First-principles data

Formula; Symmetry; Theory; Calculated energy gap E_g in the insulating spin channel [eV]
Ra2BiIrO6; Fm-3m; r2SCAN meta-GGA; 2.35
YCu6O8Br; Fm-3m; r2SCAN meta-GGA; 0.25
Y3ZrS6; R-3; r2SCAN meta-GGA; 2.84
Ca3Mn2Ir2O12; P1; r2SCAN+U; 1.96
K4Y3MnS8; R-3m; r2SCAN+rVV10; 2.37
Rb3Ag2MnBr8; P-3m1; r2SCAN+U+rVV10; 3.59
Sr6Mn2RuO12; C2/m; r2SCAN+U; 2.88
Mn2OF3; Amm2; r2SCAN+U; 5.24
Ca2PtScO6; P21/c; r2SCAN meta-GGA; 2.58
Pu2Ti2O5Te2; I4/mmm; r2SCAN+rVV10; 0.30
Cu3Sn3S8; R-3m; r2SCAN meta-GGA; 0.61